Computed values

PET-OMat-S (machine-learned potential) gives tetragonal O3PbTi [P4mm] a volume of the unit cell of 70.22 Å³ and a number of formula units Z of 1. r2SCAN+rVV10 predicts that tetragonal Ge2Ni11Te4 [P4mm] has a volume of the unit cell of 255.7 Å³, a number of atoms in the cell of 17 and a volume per atom of 15.04 Å³. PET-OMAD-S (machine-learned potential) predicts that tetragonal AuPdTi [I4mm] has a volume of the unit cell of 93.48 Å³, a number of atoms in the cell of 6 and a volume per atom of 15.58 Å³. r2SCAN+rVV10 gives cubic RhSSb [P2_13] a volume of the unit cell of 221.2 Å³ and a number of atoms in the cell of 12. DFT (r2SCAN) predicts that tetragonal Ba3H2Ni4P4 [P4mm] has a volume of the unit cell of 477.1 Å³ and a number of formula units Z of 2. optB88-vdW gives body-centered cubic Rb a volume of the unit cell of 166.2 Å³ and a number of atoms in the cell of 2. DFT (r2SCAN) gives iridarsenite (IrAs2) [P21/c] a volume of the unit cell (Z = 4) of 211.7 Å³. r2SCAN+D3(BJ) gives orthorhombic CaMgO6Pd2 [Amm2] a volume of the unit cell (Z = 2) of 209.2 Å³. SevenNet-l3i5 (machine-learned potential) predicts that eta-CFe2 has a volume of the unit cell (Z = 2) of 57.04 Å³. DFT (r2SCAN) gives Mo [P63/mmc] a volume of the unit cell of 31.94 Å³ and a number of atoms in the cell of 2. DFT (PBEsol) gives tetragonal LiNbO3 [P4mm] a volume of the unit cell (5 atoms) of 61.91 Å³. hybrid DFT (HSE06) predicts that trigonal Al3GaN4 [P3m1] has a volume of the unit cell of 85.05 Å³, a number of atoms in the cell of 8 and a volume per atom of 10.63 Å³.